{"formula": "Y4RuCu3", "sg": "P4/mmm", "xc": "rev-vdW-DF2", "formation energy [eV per atom]": -0.30}
{"formula": "Zn₂CaSb₂(10-11) surface", "sg": "P-3m1, no. 164", "case": "top layer Zn, then Sb, from the bulk band edges", "xc": "r2SCAN+rVV10", "surface electron affinity [eV]": 3.69}
{"formula": "Ga₅CoSm", "sg": "P4/mmm, no. 123", "xc": "DFT (r2SCAN)", "permittivity at 633 nm (ε1)": 7.9, "permittivity at 633 nm (ε2)": 25}
{"formula": "hexagonal praseodymium hydroxide", "case": "conduction electrons", "xc": "r2SCAN with spin–orbit coupling", "highest power factor over relaxation time (300 K) [×10¹⁰ W/(m K² s)]": 3.1, "highest power factor over relaxation time (600 K) [×10¹⁰ W/(m K² s)]": 8.3, "highest power factor over relaxation time (900 K) [×10¹⁰ W/(m K² s)]": 14}
{"formula": "Fe3Sn", "sg": "Pm-3n", "xc": "PBEsol+DMFT", "largest lasting moment of a d shell in the paramagnet [μB]": 1.973, "largest instantaneous moment of a d shell [μB]": 2.430, "mass enhancement of the quasiparticles": 5.089}
{"formula": "indium(III) bromide", "sg": "C2/m, no. 12", "case": "nanosheet, 2-layer-thick film", "xc": "rev-vdW-DF2", "surface electron affinity [eV]": 4.80}
{"formula": "PdCs₂S", "sg": "Cmcm, no. 63", "xc": "hybrid DFT (HSE06)", "net magnetic moment [μB per atom]": 0.00}
{"formula": "C₁₂H₆N₄", "sg": "P-1, no. 2", "xc": "r2SCAN+rVV10", "mean electron effective mass [electron masses]": 3.70}
{"formula": "C₂H₂N₂S₂", "sg": "Pbca, no. 61", "case": "at a pressure of 4.5 GPa", "xc": "CHGNet 0.3.0+D3(BJ) (machine-learned potential)", "remark": "without LO-TO splitting", "highest zone-center phonon frequency [cm⁻¹]": 2916}
{"formula": "C8H10BaN2O7", "sg": "C2/c", "xc": "hybrid DFT (HSE06)", "calculated band gap [eV]": 5.40}
{"formula": "GeAs₄Te₇", "sg": "P-3m1, no. 164", "case": "one arsenic and one germanium atom with their lattice sites swapped, charge: 0", "xc": "r2SCAN+rVV10", "energy to exchange two nearby atoms [eV]": 0.08}
{"formula": "Sc₅Sb", "sg": "P-62m, no. 189", "xc": "DFT (r2SCAN)", "net spin moment (with spin-orbit coupling) [μB per formula unit]": 1.07}
{"formula": "NpCuCsSe₃", "sg": "Cmcm, no. 63", "xc": "r2SCAN+rVV10", "mean Bader basin volume (Cs) [Å³]": 36.8, "mean Bader basin volume (Cu) [Å³]": 14.7, "mean Bader basin volume (Np) [Å³]": 19.9, "mean Bader basin volume (Se) [Å³]": 33.8}
{"formula": "Cs2RbHoCl6", "sg": "P21/c", "xc": "r2SCAN+rVV10 shifted to the HSE06 gap", "refractive index at long wavelengths": 1.63, "electronic permittivity": 2.64, "refractive index at 589 nm": 1.65, "birefringence at long wavelengths": 0.004, "birefringence at 589 nm": 0.005, "Abbe number": 46}
{"formula": "HfZr2Sn", "sg": "P4/mmm", "xc": "DFT (r2SCAN)", "permittivity at 633 nm (ε1)": -3.8, "permittivity at 633 nm (ε2)": 13}
{"formula": "MnZn₄O₅", "sg": "P3m1, no. 156", "xc": "r2SCAN+U", "volume [Å³ per atom]": 12.1}
{"formula": "La6Cu5Ga", "sg": "Cmmm", "xc": "DFT (r2SCAN)", "states at the Fermi level per eV per atom of its element (La 5d)": 0.94, "states at the Fermi level per eV per atom of its element (La 4f)": 0.11, "states at the Fermi level per eV per atom of its element (Cu 3d)": 0.12, "states at the Fermi level per eV per atom of its element (Ga 4s)": 0.039, "states at the Fermi level per eV per atom of its element (Ga 4p)": 0.36}
{"formula": "ZrHf₃N₃", "sg": "I-43m, no. 217", "xc": "DFT (r2SCAN)", "field gradient Vzz (Hf) [×10²¹ V/m²]": -2.43, "field gradient's asymmetry (Hf)": 0.27, "quadrupole coupling size (Hf) [MHz]": 198, "highest NQR line (Hf) [MHz]": 42.1, "field gradient Vzz (Zr) [×10²¹ V/m²]": -3.67, "field gradient's asymmetry (Zr)": 0.00}
{"formula": "Bi₂Ge₂S₅", "sg": "P-3m1, no. 164", "case": "missing S atom, site 1a: 0 0 0", "xc": "DD-RSH-CAM", "remark": "further charges may be stable; By its imaginary polar vibration the perfect crystal would distort at 0 K, and these numbers are for the undistorted form", "transition level above valence band (+2/+1) [eV]": 0.78, "transition level below conduction band (+2/+1) [eV]": 0.00, "transition level above valence band (+1/0) [eV]": 0.78, "transition level below conduction band (+1/0) [eV]": 0.00}
{"formula": "Hf3ZrO", "sg": "R3", "case": "(0001) surface, slab: large", "xc": "the study of adsorption in BEEF-vdW (on RPBE's structures)", "spread of the adsorption energy of CO over BEEF-vdW's ensemble [eV]": 0.25}
{"formula": "Sn₃Fe₂V", "sg": "Cmmm, no. 65", "xc": "DFT (r2SCAN)", "calculated band gap [eV]": 0.00}
{"formula": "Mg₂Ca₂Sr", "sg": "P4/mbm, no. 127", "xc": "DFT (r2SCAN)", "resistivity times mean free path along worst axis [×10⁻¹⁶ Ω m²]": 25.8}
{"formula": "GaTaHf", "sg": "Fmmm, no. 69", "xc": "DFT (r2SCAN)", "permittivity at 633 nm (ε1)": 5.2, "permittivity at 633 nm (ε2)": 18}
{"formula": "TbNd₂Na₂Te₂Se₃", "sg": "R3m, no. 160", "case": "wavelength: 633, thickness: 10", "xc": "r2SCAN, from the optical spectrum", "plasma energy of the free electrons [eV]": 2.28}